DFT results

trigonal ScLi2RbP2 [P-3m1, trigonal] by r²SCAN => cell volume V 125.1 Å³, number of atoms in the cell 6
Li2Th3P4 [R-3m] by r2SCAN+rVV10 => cell volume V (hexagonal axes, Z = 3) 608.6 Å³
tetragonal BiKGe2O6 [I-42m, tetragonal] by LDA+U => cell volume V 212.4 Å³, number of formula units Z 2
NiPd2Pt2 [R-3m] by r²SCAN => cell volume V (hexagonal axes, Z = 3) 216.8 Å³
WRu3O8 [R-3] by PBEsol => cell volume V (hexagonal axes) 344.9 Å³, number of formula units Z 3
rhombohedral NbCuO3 [R-3, rhombohedral] by r²SCAN => cell volume V (hexagonal axes, Z = 6) 341.1 Å³
cubic TiHf7O16 [Fm-3m, cubic] by r2SCAN0 => cell volume V 1003 Å³, number of formula units Z 4
rhombohedral SnHfPb2O6 [R3m, rhombohedral] by MACE-MPA-0 (machine-learned potential) => cell volume V (hexagonal axes, 30 atoms) 434.0 Å³
Ba3O2(O2) [P4/nmm] by r²SCAN => cell volume V (Z = 2) 272.2 Å³, volume per atom 19.44 Å³
tetragonal Zn3AuCa [I4mm, tetragonal] by PBEsol => cell volume V 188.3 Å³, number of formula units Z 2
monoclinic C4H7BrINS2 [Cc, monoclinic] by HSE06 => cell volume V (Z = 4) 1082 Å³, volume per atom 16.90 Å³
Pd8Zn3 [C2/m] by SevenNet-0 (machine-learned potential) => cell volume V (22 atoms) 331.5 Å³
GaAlAs2O8 [P-31m] by r2SCAN+rVV10 => cell volume V (36 atoms) 329.8 Å³, volume per atom 9.160 Å³
ScNb5 [Cmmm] by PET-MAD-S 1.6 (machine-learned potential) => cell volume V 225.0 Å³, number of atoms in the cell 12
monoclinic CsSiTe3 [Cc, monoclinic] by r2SCAN+rVV10 => cell volume V (40 atoms) 1524 Å³
UNiAs2 [P4/nmm] by r²SCAN => cell volume V 146.2 Å³, number of formula units Z 2, volume per atom 18.28 Å³
matlockite-type BiOI by HSE06+D3(BJ) => cell volume V (6 atoms) 139.3 Å³, volume per atom 23.21 Å³
rhombohedral AlInTe2 [R-3m, rhombohedral] by PBE => cell volume V (hexagonal axes) 350.8 Å³, number of formula units Z 3
Au2In2Bi [P-3m1] by PET-OMAD-S (machine-learned potential) => cell volume V (Z = 1) 121.8 Å³
trigonal ZrTe2 [P-3m1, trigonal] by rev-vdW-DF2 => cell volume V 92.76 Å³, number of atoms in the cell 3
tetragonal SrCsBrCl2 [I4/mcm, tetragonal] by r2SCAN+rVV10 => cell volume V (Z = 4) 717.8 Å³
tetragonal Al2Ga3In [P4/mmm, tetragonal] by PBEsol => cell volume V 110.6 Å³, number of atoms in the cell 6
alpha-FeP4 by optB88-vdW => cell volume V 442.2 Å³, number of atoms in the cell 30
orthorhombic Ni3Rh [Pmmn, orthorhombic] by MACE-MPA-0 (machine-learned potential) => cell volume V (Z = 2) 94.86 Å³